compound & space group & case & theory & remark & result & lab value \\
\hline
calcium fluoride (111) with a tantalum(110) overlayer & - & - & r2SCAN+rVV10 with HSE06 band edges & - & n-type barrier height 3.18 eV & - \\
Fe5SiB2 & I4/mcm & at 600 K & r²SCAN & metallic, and in good metals electrons carry most of the heat; by PBEsol, their part is 11 W/(m K) at 300 K; the lattice part leaves out scattering by electrons, so may be too high & phonon thermal conductivity 7.2 W m-1 K-1; κ$_{lat}$ without phonon-isotope scattering 7.3 W m-1 K-1; lattice thermal conductivity κ$_{L}$ for 100 nm grains 5.6 W m-1 K-1; phononic thermal diffusivity 1.8 mm²/s; volumetric specific heat at constant volume 3.96 MJ/(m³ K); heat-capacity-weighted anharmonic phonon linewidth as a percentage of frequency 1.6 & - \\
Ba$_{2}$CdUO$_{6}$ & Fm-3m & - & r2SCAN with spin–orbit coupling & - & undoped thermopower S at 900 K with relaxation time inversely proportional to the DOS 990 uV/K & - \\
Nb4Au2CN & P-3m1 & - & r²SCAN & - & interband ε$_{2}$ averaged over 800–2500 nm 28 & - \\
Zr$_{3}$GeO$_{8}$(101) (I-42m) on top of barium nickelate (10-10) (P6$_{3}$/mmc) & - & - & r2SCAN+rVV10 with HSE06 band edges & - & ΔE$_{v}$ (Zr$_{3}$GeO$_{8}$ relative to BaNiO$_{3}$) 0.548 eV; ΔE$_{c}$ (Zr$_{3}$GeO$_{8}$ relative to BaNiO$_{3}$) 3.07 eV & - \\
RbGdTe$_{4}$ & P4/nbm & - & PBEsol & - & maximum atom-resolved spin moment 6.961 Bohr magnetons & - \\
Li$_{2}$Sc$_{3}$P$_{3}$S & P4/mmm & - & r²SCAN & - & atomic volume 17.4 Å³ per atom & - \\
ScNiSn & Pnma & - & r²SCAN & - & resistivity–mean free path product along the worst axis 28.1 ×10⁻¹⁶ Ω m² & - \\
Ta$_{3}$Mo$_{2}$Cr & Cmmm & - & r²SCAN & - & theoretical E$_{g}$ (with SOC) 0.00 eV & - \\
half-Heusler ScAuSn & F-43m & Sn vacancy, in the growth that favours it most & r2SCAN with HSE06 band edges & - & formation energy E$_{f}$ of the defect with charge -4 for a Fermi level at the top of the valence band 4.59 eV & - \\
La$_{2}$O$_{2}$(SO$_{4}$) & C2/c & temperature: 600 K & r²SCAN & - & a-axis phonon thermal conductivity κ$_{ph}$ 1.3 W m-1 K-1; lattice contribution to the b-axis thermal conductivity 2.2 W m-1 K-1; κ$_{L}$,c 2.2 W m-1 K-1 & - \\
MgNiGe$_{2}$O$_{6}$ & R3 & - & HSE06 & - & theoretical bandgap energy 5.20 eV & - \\
TaCu$_{5}$Al$_{4}$ & P4/mmm & with the lattice vectors of TaCo$_{5}$Al$_{4}$ & r²SCAN & - & average nearest-neighbor distance 2.449 Å; average distance from the Cu site to the atoms in its nearest-neighbour shell 2.550 Å & - \\
FeRuS$_{2}$ & P-4m2 & - & r2SCAN+rVV10 & - & electric field gradient V$_{zz}$ at S 3.03 ×10²¹ V/m²; (V$_{xx}$ − V$_{yy}$)/V$_{zz}$ at the S site 0.54; magnitude of e²qQ/h at the S site 5.08 MHz; position of the highest-frequency peak in the sulfur NQR spectrum 2.66 MHz & - \\
BaSn5 & P6/mmm & - & r²SCAN & - & crystal density 6.66 g/cm^3; energy relative to competing phases 69 meV/atom; E$_{coh}$ per atom 3.34 eV/atom; electronic density of states at the Fermi level N(E$_{F}$) 0.48 per eV per atom & - \\
W(110) on GaN(11−20) (wurtzite structure) & - & - & r2SCAN+rVV10 with HSE06 band edges & - & n-type barrier height 1.06 eV & W on GaN: Schottky barrier for electrons 0.68 eV (298 K, recessed anode on AlGaN/GaN diode, metal contacts GaN channel sidewall, I-V) \\
La10Ge3Bi3 & P-62m & - & r²SCAN & - & shortest La–Ge distance 3.17 Å; shortest La–La distance 3.18 Å; shortest La–Bi distance 3.23 Å & - \\
NpBr$_{3}$Cl & Pmma & 237Np Mössbauer spectrum & r2SCAN+rVV10 & - & Np Mössbauer isomer shift with respect to NpAl$_{2}$ 0.00 mm/s & - \\
SrCaGaGeN & P2$_{1}$/m & - & r2SCAN with spin–orbit coupling & The undoped crystal's own electrons and holes change the coefficient by 10 μV/K or more up to 10¹⁸ per cm³ at 300 K, up to 10¹⁹ at 600 K and up to 10²⁰ at 900 K, and the second set's often at heavier doping and lower temperature too. Those values hang on the gap, and on giving electrons and holes the same relaxation time. r2SCAN usually makes a gap too narrow. HSE06 gives these bands a gap of 0.49 eV & Seebeck coefficient along the maximum-conductivity direction at zero doping and T = 300 K 279 uV/K; Seebeck coefficient along the maximum-conductivity direction at zero doping and T = 600 K 186 uV/K; Seebeck coefficient along the maximum-conductivity direction at zero doping and T = 900 K 158 uV/K; zero-doping Seebeck coefficient at 300 K in the second most conductive principal direction -283 uV/K; zero-doping Seebeck coefficient at 600 K in the second most conductive principal direction -204 uV/K; zero-doping Seebeck coefficient at 900 K in the second most conductive principal direction -172 uV/K & - \\
C$_{11}$H$_{10}$CdN$_{2}$O$_{5}$ & P-1 & - & r2SCAN+rVV10 & - & E$_{hull}$ 155 meV/atom; E$_{coh}$ per atom 5.04 eV/atom; crystal density 2.14 g/cm^3 & - \\
CeAgVO5 & C2/c & - & r²SCAN & - & E$_{hull}$ 61 meV/atom; E$_{coh}$ per atom 5.71 eV/atom; crystal density 4.73 g/cm^3 & - \\
Nd$_{3}$ReO$_{7}$ & Cmcm & - & r²SCAN & - & mean combined spin moment of each Re atom and the polarization it induces 1.74 Bohr magnetons & - \\
rhombohedral UBi$_3$K$_3$Se$_8$ & R$\bar{3}$m, #166 & - & r2SCAN+rVV10 & - & electric field gradient V$_{zz}$ at K -1.25 ×10²¹ V/m²; (V$_{xx}$ − V$_{yy}$)/V$_{zz}$ at the K site 0.23; magnitude of e²qQ/h at the K site 1.83 MHz; position of the highest-frequency peak in the potassium NQR spectrum 0.922 MHz; electric field gradient V$_{zz}$ at Bi 7.36 ×10²¹ V/m²; (V$_{xx}$ − V$_{yy}$)/V$_{zz}$ at the Bi site 0.72 & - \\
InAlSb2 & P-4m2 & - & HSE06 with spin–orbit coupling & - & σ/τ (undoped, 600 K) 0.00013 ×10¹⁸ per Ω m s; σ/τ (undoped, 900 K) 0.0085 ×10¹⁸ per Ω m s & - \\
YScO$_{3}$ & P6$_{3}$cm & H in an interstitial position, under the most favorable growth conditions for the defect & r2SCAN with HSE06 band edges & further charges may be stable & formation energy E$_{f}$ of the defect with charge +1 for a Fermi level at the top of the valence band -1.71 eV; formation energy E$_{f}$ of the defect with charge -1 for a Fermi level at the top of the valence band 4.45 eV & - \\
Mg6MnAs2 & P-62m & -0.75% uniaxial strain along [0001] & TM & - & density of states within about 0.2 eV of the Fermi energy 0.523 states/eV per atom; spin polarization near the Fermi level -57.68 %; maximum atom-resolved spin moment 3.609 Bohr magnetons; energy difference ΔE with respect to the unstrained lattice 0.189 meV/atom; σ (uniaxial, tension positive) -0.488 GPa & - \\
Sr2MnGaS5 & P1 & - & r²SCAN & - & valence-band separation E$_{v1}$ − E$_{v2}$ within the VBM spin channel 0.01 eV & - \\
RuIr$_{11}$ & Cmmm & - & r²SCAN & - & atomic volume 14.1 Å³ per atom & - \\
YFeB$_{2}$ & Pnma & - & r²SCAN & - & maximum local moment m$_{max}$ 2.03 Bohr magnetons; μ$_{0M}$ 0.00 T; absolute DOS spin polarization at E$_{F}$ 0.00 %; energy gain of the FM state over the most stable alternative spin configuration -34 meV per magnetic atom & - \\
K$_{3}$Fe$_{2}$Se$_{4}$ & Pnma & - & r2SCAN+rVV10 & - & electron density-of-states effective mass 6.1 mₑ; effective density of states for electrons at T = 300 K 3.7e+20 cm^-3; splitting between the lowest CB and the next like-spin CB 0.00 eV; valence-band hole effective mass 17 mₑ; density-of-states mass m$_{d}$* for holes 10 mₑ; N$_{V}$ (300 K) 8e+20 cm^-3 & - \\
AuCu$_{14}$Al & Amm2 & neutral Au on the Cu site (site 2 of 7), 48-atom simulation cell, with respect to the elemental phases & r²SCAN & - & ΔE$_{f}$ 0.01 eV & - \\
Sc$_{4}$Se$_{3}$SCl$_{4}$ & Fmm2 & -2% equibiaxial strain in (001) & rVV10 & without LO-TO splitting & highest phonon wavenumber at q = 0 (without LO–TO splitting) 323 cm⁻¹ & - \\